MnGa4 in Im-3m by BEEF-vdW → unit cell volume 181.1 Å³, number of formula units Z 2
Ta3NbIr8 in P1 by r²SCAN → unit cell volume 184.6 Å³, number of atoms in the cell 12
TaVRu2 in P4/mmm by r²SCAN → unit cell volume (4 atoms) 58.42 Å³
Ba2NF in R-3m by GGA-PBEsol → unit cell volume (hexagonal axes, Z = 3) 270.1 Å³